DFT results

[r2SCAN] beta-Ge₃N₄ (space group P6₃/m), at 300 K: median speed (heat carriers along the best direction) = 3.3 km/s, median lifetime (heat carriers along the best direction) = 20 ps